Computed values

crystal  symmetry  theory  remark  magnetic moment [μB per formula unit]
Cs2PdCl6  I4/mmm, no. 139  r2SCAN+rVV10  -  0.00
KGe2N3  Cmc2_1, no. 36  r2SCAN+rVV10  -  0.00
RuCrSb2  Pmc2_1, no. 26  vdW-DF-C09  another spin order may be lower  2.86
PbAu3O6  R-3, no. 148  r2SCAN meta-GGA  -  0.00
CrOsO4  P2_12_12, no. 18  r2SCAN meta-GGA  -  0.00
PuCo2B2  I4/mmm, no. 139  r2SCAN meta-GGA  -  5.08
Sc2V3F15  Pmm2, no. 25  r2SCAN+U  -  0.00
Bi4SiS7  P-3m1, no. 164  HSE06+D3  -  0.00
Pb3S2I2  C2/m, no. 12  HSEsol  -  0.00
Ti3Pd2  P4/mmm, no. 123  GGA-PBEsol  -  0.00
Ga7AsN6  R3, no. 146  r2SCAN meta-GGA  -  0.00
CaFe2As2  P-3m1, no. 164  MS-B86bl  not the ground state  5.25